magnesium bromide [#164] was studied in GGA-PBE, where its theoretical smallest direct band-gap energy Eg,dir equals 4.47 eV. Experimentally, MgBr2 (P-3m1) has a band gap of 8.2 eV. A Sn vacancy in SnGeO4 [#109] (in the growth that favours it most) was studied in r2SCAN with HSE06 band edges, where its defect formation energy at the valence band maximum (q = +3) equals 5.29 eV, its defect formation energy at the valence band maximum (q = +1) equals 6.67 eV, its defect formation energy at the valence band maximum (q = 0) equals 8.04 eV and its defect formation energy at the valence band maximum (q = -1) equals 10.21 eV. Mg6MnS8 [Fm-3m] was studied in r2SCAN meta-GGA, where its Mg-projected ⟨ωph⟩ equals 228 cm^-1, its Mn-projected ⟨ωph⟩ equals 226 cm^-1 and its S-projected ⟨ωph⟩ equals 239 cm^-1. Within HSE06 + SOC, electrons in Ba2GeO2S2 [P21/m] is found to have a maximum power factor per unit relaxation time (PF/τ) at 300 K of 4.0 ×10¹⁰ W/(m K² s), a maximum power factor per unit relaxation time (PF/τ) at 600 K of 14 ×10¹⁰ W/(m K² s) and a maximum power factor per unit relaxation time (PF/τ) at 900 K of 29 ×10¹⁰ W/(m K² s). Within r2SCAN meta-GGA, a neutral O vacancy in nickel cobalt oxide Ni2Co3O8 [#12] (O-rich) is found to have a ΔEf of 2.44 eV. Within r2SCAN meta-GGA, amorphous 81.4ZnO–13In2O3–5.6WO3 (mol%) (remark: a learned potential made the glass) is found to have an ε(0) of 14.668. the calcium cobalt manganese oxide CaCo2Mn4O12 [#1] was studied in r2SCAN+U+rVV10, where its average net Bader charge per Ca atom equals 1.65 e, its average net Bader charge per Co atom equals 1.49 e, its average net Bader charge per Mn atom equals 1.98 e and its average net Bader charge per O atom equals -1.05 e. Within r2SCAN meta-GGA, Zr4Se5S [#12] is found to have a hyperbolic bandwidth of 0.63 eV and an average interband ε₂ between 800 and 2500 nm of 7.5.